Computed values

trigonal In5Au3Ag3Pt (P3m1, no. 156); r2SCAN meta-GGA; volume of the conventional unit cell 260.0 Å³; number of formula units Z 1
rhombohedral NbTaLi2O6 (R3, no. 146); PET-OMat-S (machine-learned potential); unit cell volume (hexagonal axes, 30 atoms) 328.0 Å³